{"compound": "LaRhNiSi2", "space_group": "I-4m2", "method": "MACE-MPA-0 (machine-learned potential)", "mean atomic volume [Å^3/atom]": 17.2}
{"compound": "MoCs₂I₄Cl₂", "space_group": "P1̄, no. 2", "method": "r²SCAN+U+rVV10", "abs(m_spin) on Mo (SOC) [μ_B]": 2.12, "total spin magnetization with SOC [μB per formula unit]": 2.05}
{"compound": "Co₁₆FeMn", "space_group": "C2/m, no. 12", "method": "PBEsol", "enthalpy of formation [eV/atom]": 0.04}
{"compound": "MgO(001) covered by Pb(111)", "observed": "Pb on MgO: work of adhesion = 0.57 J/m² ((100) face, solid metal particles, ultrahigh vacuum, adsorption calorimetry)", "method": "r²SCAN+rVV10", "remark": "this method failed a lab check: a work of adhesion's change between two substrates", "work of separation (WoS) [J/m^2]": 0.440, "work of adhesion (capped at twice the metal surface energy) [J/m^2]": 0.444, "contact angle [deg]": 92.6}